Calculated properties

formula & symmetry & case & theory & remark & result \\
\hline
CTaV$_{3}$ & Pnma & - & r²SCAN & - & imaginary dielectric function ε$_{2}$ (interband only) at 3 eV 20; imaginary dielectric function ε$_{2}$ (interband only) at 5 eV 13 \\
ordered AlAs$_{0.25}$Sb$_{0.75}$ & R3m & - & LDA & - & lowest ω$_{opt}$(Γ) (< 0 if imaginary) 44.55 cm⁻¹ \\
KCo3Fe(PO4)3 & Pnnm & - & r2SCAN+U shifted to the HSE06 gap & - & refractive index at 589 nm for light polarized along a 1.72; RI at 589 nm (along b) 1.70; c-axis refractive index at 589 nm 1.72 \\
BiO$_{4}$Y & C2/c & neutral bismuth-site vacancy (V$_\text{Bi}$), Bi-rich regime & r²SCAN & - & formation enthalpy 6.4 eV \\
ThMgAsN & R-3m & - & r²SCAN & - & Th-site V$_{zz}$ 3.44 ×10²¹ V/m²; η of the EFG at Th 0.00; Th NQCC (absolute value) 259 MHz; highest ν$_{NQR}$(Th) 77.6 MHz; Mg-site V$_{zz}$ 0.94 ×10²¹ V/m²; η of the EFG at Mg 0.00 \\
double perovskite MoO$_{6}$Sr$_{2}$Zn & I4/m & manganese substitutional on zinc (Mn$_\text{Zn}$), Δμ at the growth limit of lowest defect ΔH$_{f}$ & r2SCAN with HSE06 band edges & - & defect formation energy with E$_{F}$ halfway between the VBM and CBM -2.24 eV \\
Al$_{2}$GeN$_{4}$Zn(110) surface & I$\bar{4}$2m & - & DD-RSH-CAM, as a correction to r2SCAN+rVV10 & - & depth of the valence band maximum below the vacuum level from DD-RSH-CAM 7.29 eV; surface EA (DD-RSH-CAM) 2.37 eV \\
NaV$_{2}$AsO$_{8}$ & C2/m & - & r2SCAN shifted to the HSE06 gap & - & refractive index n at 11° from [100] (λ = 589 nm) 1.97; RI at 589 nm (along b) 1.98; index of refraction at 589 nm for light polarized 10° from the c-axis 2.09 \\
AlGaO$_{3}$ & R32 & aluminum-site vacancy (V$_\text{Al}$), Δμ at the growth limit of lowest defect ΔH$_{f}$ & r2SCAN with HSE06 band edges & - & defect formation energy with E$_{F}$ halfway between the VBM and CBM 3.06 eV \\
BrCl$_{2}$Rh & C2/m & - & r2SCAN+SOC & - & spin-splitting energy ΔE (VB) 0.00 meV; linear-in-k valence-band spin-splitting parameter 0.00 eV Å; SOC-induced conduction-band spin splitting 0.00 meV; spin-splitting parameter α of the conduction band 0.00 eV Å \\
InSiTe3 & R-3 & - & HSE06+D3(BJ) & - & Voigt–Reuss–Hill shear modulus 20.31 GPa; modulus of elasticity (Hill average) 50.97 GPa; C11 89.36 GPa; C12 27.88 GPa; C13 14.47 GPa; C33 43.22 GPa \\
Cu$_{15}$Rh$_{2}$Y$_{2}$ & R$\bar{3}$m & - & r²SCAN & - & Y-site V$_{zz}$ -2.11 ×10²¹ V/m²; η of the EFG at Y 0.00; Rh-site V$_{zz}$ 3.38 ×10²¹ V/m²; η of the EFG at Rh 0.00 \\
GaVO4 & C2/m & interstitial Ga, in the growth that favours it most & r2SCAN with HSE06 band edges & - & defect formation energy with E$_{F}$ halfway between the VBM and CBM 1.42 eV \\
RbLiSeCl6 & P312 & - & r2SCAN+rVV10 & - & formation enthalpy -1.3 eV per atom \\
AgKS$_{2}$SeZr & P2$_{1}$/m & for T = 300 K & r²SCAN & - & size of cubic forces relative to harmonic forces in per cent for classical thermal motion 21; 4ph percentage of the scattering rate of heat-carrying modes 12; percentage contribution of tunneling to thermal conductivity 15 \\
Sr3Mg2Al4 & C2/m & - & r²SCAN & - & bare conduction-electron plasma energy E$_{p}$ 2.97 eV; smallest principal Drude plasma energy ħω_p 2.26 eV; position of the lowest plasmon resonance 11.05 eV; plasmonic quality factor −ε$_{1}$/ε$_{2}$ at 633 nm 0.14; solar absorptance at zero transmittance 43 %; fraction of daylight transmitted by a 10-nm-thick film 28 % \\
BiCl$_{4}$Ga & C2/c & mobile holes (h⁺) & r2SCAN+SOC & - & thermoelectric power (TEP) at 600 K with doping of 1e+18 per cubic centimetre 747 uV/K; thermoelectric power (TEP) at 600 K with doping of 1e+19 per cubic centimetre 549 uV/K; thermoelectric power (TEP) at 600 K with doping of 1e+20 per cubic centimetre 351 uV/K; thermoelectric power (TEP) at 600 K with doping of 1e+21 per cubic centimetre 158 uV/K \\
L12 Fe$_{3}$Ga & - & - & r²SCAN & - & compression modulus 175 GPa \\
BBrN$_{2}$Sr$_{2}$ & R$\bar{3}$m & - & r²SCAN & - & ν of the strongest IR band 1754 cm⁻¹; integrated intensity of the strongest infrared absorption band 1688 km/mol; total infrared intensity 3169 km/mol; largest ω$_{LO}$ among the polar modes 1806 cm⁻¹ \\
CdGe$_{2}$P$_{4}$Zn & I$\bar{4}$ & oxygen substitutional on phosphorus (O$_\text{P}$) & r2SCAN with HSE06 band edges & - & donor level (+/0) above E$_{v}$ 0.91 eV; donor level (+/0) below E$_{c}$ 0.93 eV; acceptor level (0/-) above E$_{v}$ 0.93 eV; acceptor level (0/-) below E$_{c}$ 0.92 eV \\
CaP$_{3}$Rh$_{4}$ & P4/mmm & - & r²SCAN & - & formation enthalpy -1.0 eV per atom \\
ClSbSe & Pnma & - & r2SCAN+rVV10 & - & electron effective mass along the b axis 0.27 m_0; electron effective mass along the a axis 0.70 m_0; electron mass parallel to the c-axis 1.2 m_0 \\
Al$_{5}$As$_{5}$GaSb & P3m1 & (0001) in-plane biaxial strain of -4.5%, no out-of-plane cell relaxation & r²SCAN & - & lowest ω$_{opt}$(Γ) (< 0 if imaginary) 37.49 cm⁻¹ \\
cubic MgAl$_{2}$O$_{4}$(100) on top of tetragonal ThOS(001) & - & - & r2SCAN+rVV10 & - & minimum atom–atom distance between film and substrate 2.25 Å \\
holmium polonide & I4/mmm & under biaxial strain of +3% in the (001) plane & GGA-PBEsol & doubtful & unit cell dimension a 4.558 Å; longest Ho bond length in the first coordination shell 3.278 Å; strain perpendicular to the (001) plane -0.465 % \\
CeMgCu$_{2}$ & P6$_{3}$/mmc & - & r²SCAN & - & J$_{s}$ 0.016 T \\
AgZnGaTe3 & Cm & holes & HSE06+SOC & - & thermoelectric power (TEP) at room temperature with doping of 1e+18 per cubic centimetre 396 uV/K; thermoelectric power (TEP) at room temperature with doping of 1e+19 per cubic centimetre 218 uV/K; thermoelectric power (TEP) at room temperature with doping of 1e+20 per cubic centimetre 104 uV/K; thermoelectric power (TEP) at room temperature with doping of 1e+21 per cubic centimetre 25 uV/K \\
O$_{11}$Sr$_{4}$Zr$_{4}$ & Pm & - & r2SCAN shifted to the HSE06 gap & - & long-wavelength refractive index 2.38; electronic dielectric constant 5.69; real refractive index (589 nm) 2.16; static electronic birefringence 0.091; 589 nm birefringence 0.535; direct absorption onset at α = 1 μm⁻¹ 0.85 eV \\
Ga$_{4}$Pd$_{2}$RuY & R$\bar{3}$m & - & r²SCAN & - & shear modulus 49.4 GPa; E 130 GPa; Poisson's ratio ν 0.32; volumetric mass density 8.45 g/cm3; incompressibility K 113 GPa; universal anisotropy 1.7 \\
Pd$_{5}$Ti$_{3}$ & P4/mmm & under biaxial strain of +1.5% in the (001) plane & MACE-MPA-0 (machine-learned potential) & - & volume per atom 16 Å^3/atom \\
SrTeO3·H2O & P21/c & holes & r2SCAN+SOC & The holes are so heavy that they may hop rather than move in bands, which the calculation assumes & thermoelectric power (TEP) at room temperature with doping of 1e+18 per cubic centimetre 701 uV/K; thermoelectric power (TEP) at room temperature with doping of 1e+19 per cubic centimetre 503 uV/K; thermoelectric power (TEP) at room temperature with doping of 1e+20 per cubic centimetre 306 uV/K; thermoelectric power (TEP) at room temperature with doping of 1e+21 per cubic centimetre 118 uV/K \\
C$_{10}$H$_{22}$O$_{2}$ & P2$_{1}$/c & - & r2SCAN+rVV10 & - & K/μ 1.89; P-wave velocity V$_{P}$ 4.52 km/s; transverse elastic wave velocity v$_{t}$ 2.52 km/s; average sound velocity 2.81 km/s; Θ$_{D}$ 435 K; minimum lattice contribution to the thermal conductivity 1.4 W/m·K \\